Q: What does r2SCAN+rVV10 give for melt-quenched amorphous Al–Hf–Sc–O (23.7 at.% Al, 9.2 at.% Hf, 5.3 at.% Sc and 61.8 at.% O) (remark: a learned potential made the glass; this method failed its lab check; its conductivities tend to be low)?
A: The κ_AF(100 K) is 0.424 W/(m K), the κ_AF(150 K) is 0.654 W/(m K), the κ_AF(200 K) is 0.834 W/(m K), the κ_AF(250 K) is 0.968 W/(m K), the κ_AF(400 K) is 1.19 W/(m K) and the κ_AF(500 K) is 1.27 W/(m K).

Q: What does DFT (r2SCAN) give for a (20-1) slab of Sc3ZnAl7Ge in #2?
A: The γ_surf is 1.2 J/m².

Q: What does DFT (r2SCAN) give for La6AlTe2 in #189?
A: The E_f is -0.9 eV/atom.

Task: estimate the DFT (r2SCAN) result for Pt4Cu3Zn in #139.
Answer: interband ε_2 averaged over 800–2500 nm 40

Task: estimate the r2SCAN+rVV10 with HSE06 band edges result for the sulfur self-interstitial (S(i)) in ordered MgTe0.75S0.25 in #31.
Answer: N_unpaired (q = +1) 1, N_unpaired (q = 0) 0.00, N_unpaired (q = -1) 1 and N_unpaired (q = -2) 0.00

Q: What does r2SCAN+U give for Ga2VO4 in #74?
A: The average on-site harmonic force constant for gallium is 278 N/m, the average on-site harmonic force constant for vanadium is 303 N/m and the average on-site harmonic force constant for oxygen is 225 N/m.

Task: estimate the r2SCAN+rVV10 result for Ra2CuO2Br in #166.
Answer: mean Bader charge on radium atoms 1.57 e, mean Bader charge on copper atoms 0.41 e, mean Bader charge on oxygen atoms -1.36 e and mean Bader charge on bromine atoms -0.82 e

Task: estimate the r2SCAN with HSE06 band edges result for sulfur-site fluorine (F(S)) in sulvanite Cu3VS4 in #215 (at the allowed chemical potentials that minimize its formation energy).
Answer: formation energy (charge +1, Fermi level at VBM) 1.00 eV, formation energy (charge 0, Fermi level at VBM) 1.83 eV and formation energy (charge -1, Fermi level at VBM) 3.58 eV

Task: estimate the DFT (r2SCAN) result for ordered Ge2.5Si1.5C in #160.
Answer: mean density of states in a window of roughly ±0.2 eV centred on E_F 0.093 states/eV per atom, isotropic shear modulus μ (Hill approximation) 65.90 GPa, Young's modulus (Voigt–Reuss–Hill average) 161.7 GPa, C11 172.6 GPa, C12 54.14 GPa and C13 47.38 GPa

Q: What does DFT (r2SCAN) give for Li9Ti20N30 in #5?
A: The E_f is -1.6 eV/atom.

Q: What does DFT (PBEsol) give for Sc4GeAs2Se in #10?
A: The bulk modulus B_0 is 89 GPa.

Q: What does r2SCAN shifted to the HSE06 gap give for La2NCl3 in Ibam?
A: The refractive index along the a axis at 589 nm is 2.07, the index of refraction for b-polarized light (589 nm) is 2.07 and the index of refraction for c-polarized light (589 nm) is 2.11.